DFT results

Within r2SCAN, O₄PdSb (I4₁md) is found to have a modulus of rigidity (G) of 66.6 GPa, a modulus of elasticity in tension of 179 GPa, a Poisson's ratio (μ) of 0.35, a volumetric mass density of 6.99 g/cm³ and an incompressibility K of 190 GPa. Within r2SCAN, V₇W (R3̄m) is found to have a mean atomic volume of 13.7 A^3/atom. Within r2SCAN, Ti8CrGa2 (Immm) is found to have an absolute value of the nuclear quadrupole coupling constant of gallium of 9.76 MHz and a highest NQR transition frequency for Ga of 5.25 MHz. F₅SnW (C2/c) was studied in r2SCAN+U, where its mean net atomic charge of Sn from Bader analysis equals 1.66 e, its mean net atomic charge of W from Bader analysis equals 2.24 e and its mean net atomic charge of F from Bader analysis equals -0.78 e. The Se 3d5/2 core level of verbeekite (palladium diselenide) was studied in HSE06, where its core-level-to-VBM binding energy difference equals 53.21 eV. Within r2SCAN, Ca3EuPt2Si6 (P6/mmm) is found to have a zz component of the Si electric-field-gradient tensor in its principal axis system of -2.39 ×10²¹ V/m². Within HSE06+SOC, holes in Y2ScIn3Se6 (C2/m) is found to have a maximum S²σ/τ at 300 K of 2.3 ×10¹⁰ W/(m K² s), a maximum S²σ/τ at 600 K of 6.2 ×10¹⁰ W/(m K² s) and a maximum S²σ/τ at 900 K of 11 ×10¹⁰ W/(m K² s). SbScTi (I4/mmm) was studied in r2SCAN, where its elastic modulus c11 equals 118 GPa, its elastic modulus c12 equals 57.9 GPa, its elastic modulus c13 equals 63.8 GPa, its elastic modulus c33 equals 178 GPa, its elastic modulus c44 equals 49.4 GPa and its elastic modulus c66 equals 89.7 GPa. Within HSE06+SOC, electrons in Ca₂O₅W (P2₁/c) is found to have a maximum S²σ/τ at 300 K of 16 ×10¹⁰ W/(m K² s), a maximum S²σ/τ at 600 K of 27 ×10¹⁰ W/(m K² s) and a maximum S²σ/τ at 900 K of 30 ×10¹⁰ W/(m K² s). The (021) facet of Ag₂F₂O₆Se₂Zr (Cmce) (terminated by half a layer of Ag₂Se₄, with O beneath) was studied in r2SCAN, where its occupied surface-state level above the bulk VBM equals 0.65 eV, its unoccupied surface-state position below the conduction band edge equals 1.47 eV and its isotropic part of the surface stress tensor (positive for tension) equals 0.5 N/m. Within vdW-DF3-opt2, the (100) facet of ZnTa₂O₆ (zinc tantalate) (P4₂/mnm) (thickness t = 9.5 Å) is found to have a surface ionization potential (IP) of 7.92 eV. Within r2SCAN, CS₂Sc₄ (Cmmm) is found to have a bulk modulus B of 92 GPa. The (201̄) facet of Ni₂PtS₆ (C2/m) (terminated by 3 S, with Ni₂Pt beneath, from the bulk band edges) was studied in r2SCAN+rVV10, where its surface electron affinity χ equals 5.62 eV. AgF₆Sr (P1̄) was studied in r2SCAN, where its bulk modulus B equals 49 GPa. K5AgBi2 (R-3m) was studied in r2SCAN+rVV10, where its average QTAIM atomic volume of K equals 25.9 Å3, its average QTAIM atomic volume of Ag equals 40.4 Å3 and its average QTAIM atomic volume of Bi equals 67.5 Å3. Cs₂KSb₂Sc (Ibam) was studied in r2SCAN+rVV10, where its mean atomic volume equals 42.2 A^3/atom. Ge/In0.125Al0.875P0.625Sb0.375 on Ge(110) was studied in HSE06+SOC, where its E_v(first layer) - E_v(second layer) equals 0.639 eV, its calculated band gap E_g of the first layer equals 0.716 eV and its calculated band gap E_g of the second layer equals 1.183 eV. Within r2SCAN+rVV10 with HSE06 band edges, F-43m CuI(110) on Ia-3 Y2O3(110) is found to have an E_v(film) - E_v(substrate) of 1.86 eV and an E_c(film) - E_c(substrate) of -1.27 eV. AlBiIrO₆ (P3̄1c) (temp. 300 K) was studied in r2SCAN, where its cubic force at classical thermal amplitudes (% of harmonic) equals 14, its % of heat-carrying phonon scattering from 4ph processes equals 8 and its percentage contribution of tunneling to thermal conductivity equals 7. Within r2SCAN and r2SCAN+rVV10, SrAu2SiSe4 (I222) (remark: signs depend on the cell's orientation) is found to have a r41 of 4.76 pm/V, a r52 of 0.88 pm/V and a r63 of 0.27 pm/V. Within HSE06, BaPb2IF5 (P4/nmm) is found to have a calculated smallest direct gap of 4.17 eV, a calculated band gap including spin-orbit coupling of 3.43 eV and a calculated min. direct gap (incl. SOC) of 3.61 eV. BiLi₃S₄ (I4/mmm) was studied in PBEsol, where its N(E) within ~0.2 eV of E_F equals 0.738 states/eV per atom. Within HSE06, ordered CuGa₀.₅Al₀.₅O₂ (I4̄) is found to have a formation energy per atom of -1.66 eV/atom. Within r2SCAN, B₂O₅Th (C2/c) is found to have a zz component of the Th electric-field-gradient tensor in its principal axis system of 23.8 ×10²¹ V/m², an EFG asymmetry parameter η at the Th site of 0.46, an absolute value of the nuclear quadrupole coupling constant of thorium of 1788 MHz and a highest NQR transition frequency for Th of 517 MHz. V2CrZn (P4/mmm) was studied in r2SCAN+SOC, where its magneto-crystalline anisotropy energy density K_MCA equals -0.11 MJ/m³ and its MCA energy equals -0.018 meV per magnetic atom. Within PBEsol, As₂Cl₉Cs₃ (P3̄m1) is found to have a lowest optical-branch frequency at the BZ center (negative for an imaginary mode) of 41.76 cm^-1, a κ_l,avg (300 K) of 0.360 W/m-K, a lattice thermal conductivity κ_⊥ (normal to c) at 300 K of 0.366 W/m-K, a lattice thermal conductivity in the c direction at 300 K of 0.349 W/m-K and an isotopically pure lattice thermal conductivity κ_pure at 300 K, averaged over x, y and z of 0.361 W/m-K. ordered Nb₀.₅Ta₀.₅WSi (Fmm2) was studied in r2SCAN, where its formation energy per atom equals -0.37 eV/atom. A neutral Zr-on-Ti antisite in Zr2TiAu (P4/mmm) (32-atom cell) was studied in SG4, where its N(E) within ~0.4 eV of E_F equals 0.904 states/eV per atom. Within r2SCAN+U, Ag₂CuF₄ (I4/mmm) is found to have an E_hull of 57 meV atom⁻¹ and a volumetric mass density of 6.11 g/cm³. Within BEEF-vdW, KNaS₂Zn (P3m1) is found to have a formation energy per atom of -0.73 eV/atom. Within r2SCAN, AuMn₅S₈ (F4̄3m) is found to have a position of the reflectivity dip of 550 nm and a reflectance at the dip of 30 %. AuCa₂Na₃O₆ (C2/m) was studied in r2SCAN, where its K/G equals 1.73, its longitudinal elastic wave velocity (v_l) equals 5.46 km/s, its v_t equals 3.12 km/s, its Debye-averaged speed of sound equals 3.47 km/s, its Θ_D equals 442 K and its κ_ph,min equals 1.2 W/m-K.